Simulation summary

When AlFeMnV in F-43m, no. 216 is calculated with DFT-PBEsol, the net magnetic moment is 0.96 μB/formula unit.
We ran DFT-HSE06 on BiLa3O6 in P2_1/m, no. 11 and found that its net magnetic moment is 0.00 μB per formula unit.
We ran DFT-r2SCAN on ScSbS3 in Pnma, no. 62 and found that its total magnetic moment per formula unit is 0.00 μB.
We ran DFT-HSE06 on CoSrTeO5 in C2/c, no. 15 (remark: other calculations of this phase find no net moment) and found that its net magnetic moment is 3.00 μB/formula unit.
We ran DFT-PBEsol on cubic SnRuMn2 in F-43m, no. 216 (remark: doubtful; other calculations of this phase find no net moment) and found that its total spin moment is 2.00 μB/formula unit.
When AlAgCo2 in Fmmm, no. 69 is calculated with DFT-PBEsol (remark: doubtful: it relaxed to a cell whose proportions differ from the given one's by over 8%; another spin order may be lower), the total magnetic moment is 2.19 μB per formula unit.
We ran DFT-r2SCAN on ScNdSi in I4/mmm, no. 139 (remark: 4f moments left out) and found that its M_tot per f.u. is 1.0 μB.
We ran DFT-r2SCAN on double perovskite NbSmSr2O6 (remark: 4f moments left out) and found that its magnetic moment is 0.00 μB/formula unit.